DFT results

r2SCAN+rVV10 run on Ba2CeAg2S5 (No. 12) finished: volume of the unit cell (20 atoms) = 503.8 Å³
PBEsol run on V2Fe2Co3 (No. 160) finished: volume of the unit cell (hexagonal axes, 21 atoms) = 236.3 Å³
rVV10 run on Ta2MoS5Se (Cm) finished: unit-cell volume = 357.9 Å³, number of atoms in the cell = 18
r2SCAN+rVV10 run on La6IrS5 (No. 12) finished: unit cell volume (24 atoms) = 616.8 Å³